* CF4 phase II, 0.5 GPa: HSE06+BSE binding energy of the first direct exciton 3.387 eV, energy of the first bright exciton 9.696 eV, RI at 589 nm (incl. excitons) 1.354
* double perovskite Ba2ScNbO6(211) surface (Fm-3m): r2SCAN meta-GGA surface formation energy 1.4 J/m2
* MgC2S2O6F6 (R-3), n-type carriers: r2SCAN with spin–orbit coupling maximum power factor divided by relaxation time at room temperature 5.1 ×10¹⁰ W/(m K² s), maximum power factor divided by relaxation time at 600 K 11 ×10¹⁰ W/(m K² s), maximum power factor divided by relaxation time at 900 K 16 ×10¹⁰ W/(m K² s)
* Ca3PbPo4 (Pmmm): HSE06 hybrid DFT computed band-gap energy 1.7 eV
* Hf3SnO8 (I-42m): GAM cell volume per atom 12 Å3/atom
* Ru5Rh (R32), neutral C_i, 24-atom supercell, Ru-rich conditions: r2SCAN meta-GGA defect formation enthalpy ΔH_f 2.0 eV
* MoRhPt (I4mm): r2SCAN meta-GGA unscreened plasma frequency 6.79 eV, root-mean-square Fermi velocity 6.05 ×10⁵ m/s, bulk resistivity × electron mean free path 6.88 ×10⁻¹⁶ Ω m², ω_p,min 4.07 eV, max. plasma freq. 7.80 eV, resistivity × MFP along the best axis 5.24 ×10⁻¹⁶ Ω m²
* cubic MgAu(111)/tetragonal BaTe3(101): r2SCAN+rVV10 with HSE06 band edges (remark: this method failed a lab check: a barrier's change between two metals on one substrate) Schottky barrier to the conduction band 0.858 eV, Schottky barrier to the valence band 0.525 eV